Computed values

## CoNi₃Si₄ (space group Pm)
r2SCAN results
bulk modulus B_0: 190 GPa

## Mg₂Co (space group Fm3̄m)
r2SCAN results
bulk modulus B_0: 42 GPa

## PtZnSi (space group F-43m)
r2SCAN results
bulk modulus B_0: 153 GPa

## HfTa₃N₆ (space group P2₁/m)
r2SCAN results
bulk modulus B_0: 328 GPa

## Co(C₂H₈N₂)(C₂O₄) (space group P1̄)
r2SCAN+rVV10 results
bulk modulus B_0: 36 GPa

## Cs₂NiTeO₆ (space group P3̄m1), at the lattice parameters of Cs₂PdTeO₆
PBEsol results
bulk modulus B_0: 30 GPa

## Ta₆NbMo₅ (space group Immm)
MACE-MPA-0 (machine-learned potential) results
bulk modulus B_0: 250 GPa

## SrIn₂CrF₈ (space group P1̄)
r2SCAN+U results
bulk modulus B_0: 41 GPa

## CdZnSeS (space group R3m)
r2SCAN results
bulk modulus B_0: 60 GPa

## ZnNi3B4O10 (space group P1)
r2SCAN+U results
bulk modulus B_0: 147 GPa

## MgNiAgIn (space group F-43m)
MACE-MPA-0 (machine-learned potential) results
bulk modulus B_0: 88 GPa

## BiNi2ScO6 (space group R3)
r2SCAN+U results
bulk modulus B_0: 171 GPa